Calculated properties

With DFT (r2SCAN), we obtain for tetragonal GdZnAsO (P4/nmm, tetragonal) a unit-cell volume (8 atoms) of 140.4 Å³.